Calculated properties

Within r2SCAN+rVV10 shifted to the HSE06 gap, Sr₃O(OH)₄ in P3̄m1 is found to have a refractive index at 589 nm (across c) of 1.65 and a refractive index at 589 nm (along c) of 1.63.
Within r2SCAN shifted to the HSE06 gap, TlYZnS3 in Cmcm is found to have a refractive index at 589 nm (along a) of 2.60, a refractive index at 589 nm (along b) of 2.55 and a refractive index at 589 nm (along c) of 2.56.